Crystal & Space group & Theory & Remark & Result \\
\hline
monoclinic Pt3Ni2Co4 & C2/m & GGA-PBEsol & - & cell volume (18 atoms) 221.6 Å³ \\
monoclinic ordered Sc0.75Al0.25N & C2/m & PET-OMat-S (machine-learned potential) & - & cell volume (16 atoms) 173.2 Å³; volume per atom 10.82 Å³ \\
tetragonal In3PAs2 & I-4m2 & GGA-PBEsol & - & cell volume (Z = 2) 327.3 Å³; volume per atom 27.27 Å³ \\
cubic VRu2Si & Fm-3m & r2SCAN meta-GGA & - & cell volume 205.3 Å³; number of atoms in the cell 16; volume per atom 12.83 Å³ \\
tetragonal CuNiTaSi2 & I-4m2 & AM05 & - & cell volume (10 atoms) 128.1 Å³ \\
monoclinic Ga2InAl5Te3Se5 & Pm & MACE-MPA-0+D3(BJ) (machine-learned potential) & - & cell volume 438.7 Å³; number of formula units Z 1 \\
trigonal GaBP2 & P3m1 & PET-OMAD-S (machine-learned potential) & - & cell volume (Z = 1) 62.04 Å³ \\
rhombohedral Be2Cd3SSe4 & R3m & HSE06 hybrid DFT & - & cell volume (hexagonal axes, Z = 3) 699.3 Å³ \\
tetragonal Mo2WV2Ta2As2 & I4/mmm & r2SCAN+rVV10 & - & cell volume 282.1 Å³; number of formula units Z 2; volume per atom 15.67 Å³ \\
SrCu2GeTe4 & I-42m & SevenNet-l3i5 (machine-learned potential) & - & cell volume 474.7 Å³; number of atoms in the cell 16; volume per atom 29.67 Å³ \\
tetragonal Zr4Al4Te3Se & I4mm & GGA-PBEsol & - & cell volume 524.8 Å³; number of formula units Z 2 \\
cubic CuAuSi & F-43m & vdW-DF3-opt1 & - & cell volume 189.2 Å³; number of atoms in the cell 12 \\
trigonal ZrSiC2 & P3m1 & PET-OMAD-S (machine-learned potential) & - & cell volume 105.6 Å³; number of formula units Z 2; volume per atom 13.21 Å³ \\
orthorhombic RuAlTa & Pmma & PET-OMAD-S (machine-learned potential) & - & cell volume (Z = 8) 366.7 Å³ \\
orthorhombic SnGaFe & Pmmm & r2SCAN meta-GGA & not the ground state; doubtful & cell volume 50.82 Å³; number of formula units Z 1; volume per atom 16.94 Å³ \\
Rh & Fm-3m & DFT-LDA & - & cell volume 53.19 Å³; number of atoms in the cell 4 \\
gamma′-tetracobalt nitride & - & r2SCAN meta-GGA & - & cell volume (5 atoms) 51.00 Å³ \\
In2AlP2Sb & I-4m2 & GGA-PBEsol & - & cell volume 314.6 Å³; number of formula units Z 2; volume per atom 26.22 Å³ \\
tetragonal PdRuNb2 & P4/mmm & r2SCAN meta-GGA & - & cell volume 64.08 Å³; number of formula units Z 1 \\
A15 Ta3Si & Pm-3n & HSE06 hybrid DFT & - & cell volume 132.9 Å³; number of atoms in the cell 8 \\
A7 P & R-3m & DFT-LDA & - & cell volume (hexagonal axes, 6 atoms) 90.05 Å³ \\
tetragonal AlCu & P4/mmm & HSE03 & doubtful: this method may have relaxed the cell to another structure than the given one & cell volume 27.01 Å³; number of atoms in the cell 2 \\
hexagonal PbAu & P63/mmc & r2SCAN meta-GGA & - & cell volume 102.0 Å³; number of atoms in the cell 4; volume per atom 25.50 Å³ \\
trigonal ordered Si1.5Ge0.5C & P3m1 & PET-MAD-S 1.6 (machine-learned potential) & - & cell volume (12 atoms) 155.9 Å³ \\